Task: estimate the r2SCAN meta-GGA result for Sc$_4$Ag$_3$In (R$\bar{3}$m).
Answer: unit-cell volume (hexagonal axes, Z = 3) 493.7 Å³

Q: What does AM05 give for SnPbSSe (P2/m)?
A: The unit cell volume is 215.0 Å³ and the number of atoms in the cell is 8.

Q: What does r2SCAN meta-GGA give for LaTaNbGe$_2$ (I$\bar{4}$m2)?
A: The cell volume V (10 atoms) is 208.0 Å³.

Task: estimate the DFT (PBE) result for SnGe$_2$SeTe$_2$ (P3m1).
Answer: unit cell volume (6 atoms) 170.2 Å³

Q: What does PET-OMat-S (machine-learned potential) give for Pt$_2$Cu$_2$Al (R$\bar{3}$m)?
A: The unit cell volume (hexagonal axes) is 210.9 Å³ and the number of formula units Z is 3.

Task: estimate the r2SCAN meta-GGA result for Ba$_8$Au$_2$Ge (Cm).
Answer: volume of the unit cell 1060 Å³ and number of atoms in the cell 22

Task: estimate the PET-OMat-S (machine-learned potential) result for DyMn$_2$Si$_2$ (I4/mmm).
Answer: unit cell volume 156.0 Å³ and number of atoms in the cell 10

Q: What does r2SCAN meta-GGA give for TaNbFe2B2 (Amm2)?
A: The unit cell volume is 138.0 Å³, the number of atoms in the cell is 12 and the volume per atom is 11.50 Å³.